Calculated properties

## WHfSi2C4 [P3m1], P3m1 order with 40% unlike pairs
DFT (PBEsol) results
volume per atom: 12.3 Å3/atom

## BeAl2SiN4 [Pc]
r2SCAN+rVV10 results
theoretical density: 3.28 g cm⁻³
energy relative to competing phases: 20 meV/atom
crystal binding energy relative to isolated atoms: 5.97 eV per atom